{"compound": "spinel Lu2FeS4", "method": "r²SCAN shifted to the HSE06 gap", "n∞": 2.29, "electronic part of the relative permittivity (εel)": 5.23, "refractive index at 589 nm": 2.38, "optical absorption edge at 1 μm⁻¹ (direct transitions only) [eV]": 2.99, "theoretical blueshift of the absorption onset from the bandgap [eV]": 0.95, "optical absorption edge at 10 μm⁻¹ (direct transitions only) [eV]": 4.30}
{"compound": "BaSrCa2Ni", "space_group": "P4/mmm", "method": "r2SCAN", "zz component of the Ni electric-field-gradient tensor in its principal axis system [×10²¹ V/m²]": 1.80, "asymmetry parameter η of the Ni EFG tensor": 0.00, "size of the Ni NMR quadrupolar coupling CQ [MHz]": 7.03, "frequency of the uppermost Ni NQR line [MHz]": 3.52}